SrO3 [Aea2]; HSE06+BSE; lowest direct exciton binding energy 2.420 eV
CaH4Se2Br2 [C2/m]; HSE06+BSE; lowest direct exciton binding energy 1.165 eV; lowest dipole-allowed exciton energy 3.602 eV; refractive index at 589 nm including excitonic effects 1.932
MgGeO₃ [P2₁/m, monoclinic], +3.6% biaxial strain in the (001) plane, other dimensions held; HSE06+BSE; lowest direct exciton binding energy 0.947 eV; lowest dipole-allowed exciton energy 4.138 eV; refractive index at 589 nm including excitonic effects 1.754 [measured: unstrained MgGeO3 (phase not stated): refractive index 1.755 (at 589 nm, middle principal value)]
C₁₄H₂₄Sn₂ [C2/m, monoclinic]; HSE06+BSE; lowest direct exciton binding energy 2.402 eV; lowest dipole-allowed exciton energy 4.884 eV; refractive index at 589 nm including excitonic effects 1.749
rhombohedral BiFeO₃, +5.4% shear strain between [0001] and [11-20]; HSE06+BSE; lowest direct exciton binding energy 0.365 eV; lowest dipole-allowed exciton energy 3.192 eV; refractive index at 589 nm including excitonic effects 2.695 [measured: BiFeO3 (R3c): refractive index 2.6 (film, at 635 nm, transmission)]
RbScO₂ [P6₃/mmc, hexagonal], at 4.5 GPa; G0W0+BSE; lowest direct exciton binding energy 0.572 eV; refractive index at 589 nm including excitonic effects 2.025
Na₃TaF₈ [C2/c, monoclinic]; evGW0+BSE; lowest direct exciton binding energy 3.421 eV; lowest dipole-allowed exciton energy 8.044 eV; refractive index at 589 nm including excitonic effects 1.443
CsNbO₃ [P4mm, tetragonal]; evGW0+BSE; lowest direct exciton binding energy 0.474 eV; refractive index at 589 nm including excitonic effects 2.031
K₂TlPO₄ [Imm2, orthorhombic]; HSE06+BSE; lowest direct exciton binding energy 0.951 eV; lowest dipole-allowed exciton energy 4.107 eV; refractive index at 589 nm including excitonic effects 1.937
CdBiSbF₈ [Cm, monoclinic]; HSE06+BSE; lowest direct exciton binding energy 1.136 eV; lowest dipole-allowed exciton energy 4.689 eV; refractive index at 589 nm including excitonic effects 1.843
Mg₂SnS₄ [I4̄2m, tetragonal]; HSE06+BSE; lowest direct exciton binding energy 0.600 eV; lowest dipole-allowed exciton energy 3.079 eV; refractive index at 589 nm including excitonic effects 2.334
Li6PO5I [F-43m], +3% biaxial strain in the (001) plane, other dimensions held; G0W0+BSE; lowest direct exciton binding energy 0.750 eV; lowest dipole-allowed exciton energy 7.286 eV; refractive index at 589 nm including excitonic effects 1.750
Al₂NbVO₈ [Pmma, orthorhombic]; HSE06+BSE; lowest direct exciton binding energy 1.554 eV; lowest dipole-allowed exciton energy 3.424 eV; refractive index at 589 nm including excitonic effects 2.105
Na2TlPS4 [I-42m]; HSE06+BSE; lowest direct exciton binding energy 0.736 eV; refractive index at 589 nm including excitonic effects 2.469
Sr3VPO8 [R3m]; HSE06+BSE; lowest direct exciton binding energy 2.066 eV; lowest dipole-allowed exciton energy 4.142 eV; refractive index at 589 nm including excitonic effects 1.883
Ba₂MgAlBO₆ [R3m, rhombohedral]; HSE06+BSE; lowest direct exciton binding energy 0.669 eV; refractive index at 589 nm including excitonic effects 1.944